Formula & Space group & System & Method & Remark & Result \\
\hline
Cd3TeS2 & Fdd2 & Co on Cd's site, site 16b at 0.02 0.08 0.51, in the growth that favours it most & r2SCAN+rVV10 with HSE06 band edges & further charges may be stable & formation energy with Fermi level in mid gap 0.27 eV \\
Zr3S2Te4 & No. 156 & selenium substituting for sulfur (site 1 of 2), dopant: Se, 12.5% & rVV10 & doubtful & density of states within about 0.4 eV of the Fermi level 0.329 states/eV per atom \\
InLiO2 & No. 122 & - & r2SCAN+D3(BJ) & - & lowest optical phonon at the zone centre (negative if imaginary) 119.3 cm⁻¹; mean electronic relative permittivity 3.720; long-wavelength refractive index (mean over directions) 1.929; birefringence (extraordinary less ordinary index) 0.039 \\
Ca2Ru2O7 & Ima2 & - & DFT (r2SCAN) & - & formation energy -1.98 eV per atom \\
NaH3PNO3 & P63 & - & evGW@r2SCAN & - & calculated widest gap near the Fermi level 9.000 eV; calculated gap between filled and empty levels 9.000 eV \\
pyrophanite (MnTiO3) & R-3 & - & r2SCAN+rVV10 & with HSE06's ε∞ & highest phonon at Γ with LO-TO splitting 774 cm⁻¹ \\
Fe3Cd gate on amorphous ZrO2 & - & - & DFT (r2SCAN) & a learned potential made the glass; this method failed a lab check: effective work function on HfO₂ & effective work function 3.922 eV \\
Ag3Sn(100) deposited on AlGaN2(110) [wurtzite (10-10)], lattice match 2 & - & - & r2SCAN+rVV10 with HSE06 band edges & this method failed a lab check: a barrier's change between two metals on one substrate & electron barrier 1.97 eV; hole barrier 2.42 eV \\
CeSi & No. 62 & - & DFT (r2SCAN) & - & mean Bader charge (Ce) 1.19 e; mean Bader charge (Si) -1.19 e \\
Mn3Cr(PO4)6 & R3 & - & r2SCAN+U shifted to the HSE06 gap & - & calculated onset above band gap 0.01 eV; onset of direct absorption at 10 per μm 1.14 eV; direct absorption at 589 nm 13 per μm; efficiency of an ideal solar cell 0.5 μm thick by direct absorption 31.5 % \\
AlInPdBa & No. 160 & - & DFT-PBEsol & - & bulk modulus 51 GPa \\
HfI4 & C2/c & Te on I's site, site 8f at 0.17 0.12 0.37 & hybrid DFT (HSE06) & - & transition level above valence band (+1/0) 0.89 eV; transition level below conduction band (+1/0) 1.98 eV; transition level above valence band (0/-1) 1.28 eV; transition level below conduction band (0/-1) 1.59 eV \\